Simulation summary

Crystal & Symmetry & System & Method & Remark & Result \\
\hline
tetragonal GeVO$_{4}$ & I4$_{1}$md & temperature: 300 & Boltzmann equation in the hybrid HSE06 & without scattering by spins & mean lattice thermal conductivity at 300 K by the Boltzmann equation in HSE06 15.60 W/(m K); lattice thermal conductivity in its worst direction at 300 K by the Boltzmann equation in HSE06 14.25 W/(m K); ratio of the best direction's lattice thermal conductivity to the worst's at 300 K by the Boltzmann equation in HSE06 1.28 \\
CuCoO$_{2}$ delafossite & - & temperature: 300, grain: 20 & Boltzmann equation in the hybrid HSE06 & - & mean lattice thermal conductivity at 300 K by the Boltzmann equation in HSE06 125.93 W/(m K); lattice thermal conductivity in its worst direction at 300 K by the Boltzmann equation in HSE06 119.36 W/(m K); ratio of the best direction's lattice thermal conductivity to the worst's at 300 K by the Boltzmann equation in HSE06 1.08; mean width of the phonons, as a share of their frequency, at 300 K by the Boltzmann equation in HSE06 0.54 %; share of the lattice thermal conductivity that is tunnelling between modes at 300 K by the Boltzmann equation in HSE06 0.06 %; mean lattice thermal conductivity in HSE06 at 300 K in grains of 20 nm 19.8 W/(m K) \\
LiCu2TaS4 & P-42m & temperature: 300 & Boltzmann equation in the hybrid HSE06 & - & mean lattice thermal conductivity at 300 K by the Boltzmann equation in HSE06 4.29 W/(m K); lattice thermal conductivity in its worst direction at 300 K by the Boltzmann equation in HSE06 1.93 W/(m K); ratio of the best direction's lattice thermal conductivity to the worst's at 300 K by the Boltzmann equation in HSE06 2.83; mean width of the phonons, as a share of their frequency, at 300 K by the Boltzmann equation in HSE06 4.08 %; share of the lattice thermal conductivity that is tunnelling between modes at 300 K by the Boltzmann equation in HSE06 2.74 % \\